{"formula": "Ac2Ni2I", "sg": "R-3m, rhombohedral", "xc": "PBE", "unit cell volume (hexagonal axes, Z = 3) [Å³]": 434.2}
{"formula": "Ta2MoSi2", "sg": "P4/mbm, tetragonal", "xc": "MACE-MPA-0 (machine-learned potential)", "unit cell volume [Å³]": 147.7, "number of atoms in the cell": 10, "volume per atom [Å³]": 14.77}
{"formula": "TaPt7", "sg": "C2/m, monoclinic", "xc": "SCAN", "volume of the conventional unit cell (Z = 2) [Å³]": 239.7, "volume per atom [Å³]": 14.98}
{"formula": "In6Al4P7NAs2", "sg": "Pm, monoclinic", "xc": "r2SCAN", "unit cell volume (Z = 1) [Å³]": 457.1}
{"formula": "Sc3RuCoAlGa3", "sg": "P-6, hexagonal", "xc": "r2SCAN", "volume of the conventional unit cell (Z = 1) [Å³]": 148.3}
{"formula": "NaLiHg2", "sg": "Cmcm, orthorhombic", "xc": "r2SCAN", "cell volume V (16 atoms) [Å³]": 350.4}
{"formula": "NaCaB5O6(OH)6·5H2O", "sg": "P-1, triclinic", "xc": "AM05", "unit cell volume (80 atoms) [Å³]": 672.8, "volume per atom [Å³]": 8.410}
{"formula": "In4AlN3Sb2", "sg": "Cm, monoclinic", "xc": "PET-OMat-S (machine-learned potential)", "cell volume [Å³]": 435.1, "number of formula units Z": 2, "volume per atom [Å³]": 21.75}
{"formula": "CaSiP2O8", "sg": "C2/m, monoclinic", "xc": "r2SCAN", "volume of the conventional unit cell [Å³]": 263.4, "number of atoms in the cell": 24}
{"formula": "CdFe2SiP", "sg": "I4mm", "xc": "r2SCAN", "volume of the conventional unit cell [Å³]": 135.4, "number of formula units Z": 2}
{"formula": "RbCdBr3", "sg": "Pm-3m, cubic", "xc": "r2SCAN", "unit cell volume [Å³]": 167.5, "number of formula units Z": 1}
{"formula": "Ca2Ag2Al", "sg": "Immm, orthorhombic", "xc": "HSE06", "unit cell volume [Å³]": 246.0, "number of formula units Z": 2}